Ag$_{3}$Au$_{2}$In [C2/c] was studied in r²SCAN, where its energy above the convex hull equals 95 meV atom⁻¹, its cohesive energy per atom equals 3.01 eV per atom, its Fermi-level density of states equals 0.30 per eV per atom, its unrenormalized Sommerfeld coefficient γ$_{0}$ equals 4.26 mJ/(mol K²), its density equals 12.65 g/cc and its SOC-corrected formation energy equals -0.038 eV per atom.
Hf$_{2}$CoIn [C2/m] was studied in PBEsol+DMFT at 600 K with a fixed double counting, where its magnetic-ion PDOS normalized to the total DOS at the poorer DMFT gap edge (0 when the gap is absent or determined by a wide band) equals 0.00 % and its electronic heat capacity coefficient by DMFT equals 8.92 mJ/(mol K²).